At the r2SCAN+U level, NpFeAc$_{2}$O$_{8}$ in P-1 shows a site-projected magnetic moment of Fe of 2.56 Bohr magnetons.
According to r2SCAN with HSE06 band edges, Li on Ca's site in CaAl4S7 in Pmn21 (in the growth that favours it most) has a formation energy for E$_{F}$ in the middle of the band gap of -0.28 eV.